Computed values

Compound	Space group	System	Functional	Remark	Result
Fe₈Ga	I4/mmm	(110) slab	BEEF-vdW, on RPBE's structures	-	energy of adsorption E_ad of oxygen at the BEEF-vdW level -0.84 eV
Na₃PmTb₂Te₆	C2/m	-	r²SCAN+rVV10	-	NN Tb–Te separation 3.09 angstrom; NN Pm–Te separation 3.14 angstrom; NN Na–Te separation 3.18 angstrom
Sr₈Co₈O₂₃	I4mm	V_Sr⁰, site 8d at 0.25 0 0, Sr-rich	r²SCAN+U	-	unrelaxed formation energy E_f 10.06 eV
FeP₂O₇	P2₁/m	-	r²SCAN+U	-	log-log slope of magnetic moment versus volume 0.01; hydrostatic bulk modulus 40.9 GPa
stannite CFTS	-	-	r²SCAN and PBEsol+U	signs depend on the cell's orientation	piezoelectric tensor component e14 0.07 C/m2; piezoelectric tensor component e36 0.10 C/m2
C₈H₈Br₄	P2₁/c	+0.75% biaxial strain in the (001) plane	DFT (LDA)	-	computed bandgap energy 3.34 eV
hexagonal InGaO₃	P6₃/mmc	-2.25% uniaxial strain along [11-20], other dimensions held	DFT (LDA)	-	energy relative to the unstrained structure 5.334 meV atom⁻¹; uniaxial normal stress (compression negative) -6.802 GPa
a-Si₂₃.₉Ca₆.₂P₄.₅O₆₅.₃	-	-	r²SCAN with HSE06's shift	a learned potential made the glass	computed E_g (Tauc) 7.16 eV; index of refraction at 633 nm 1.527
Sr7V4Te12O41	P-1	-	DFT (r2SCAN)	-	second-order elastic constant C44 20.1 GPa; second-order elastic constant C55 28.1 GPa; second-order elastic constant C66 12.3 GPa; second-order elastic constant C14 -1.5 GPa; second-order elastic constant C15 0.2 GPa; second-order elastic constant C16 -0.6 GPa
Cs₂AgNbTe₄	Fddd	-	DFT (r2SCAN)	-	ρ 4.80 g cm⁻³; energy relative to the most stable decomposition products -17 meV atom⁻¹; atomization energy per atom 3.32 eV per atom
HfTa₂O₇	Cm	-	DFT (r2SCAN)	-	shear modulus 69 GPa; tensile modulus 184 GPa
NiPt₄Cu₄	I4/mmm	-	DFT (r2SCAN)	-	bulk resistivity times mean free path along the axis where the product is largest 12.5 ×10⁻¹⁶ Ω m²